Ni2Ga2S5 (space group P63/mmc, No. 194) was studied in r²SCAN+rVV10, where its volume of the unit cell (18 atoms) equals 317.2 Å³.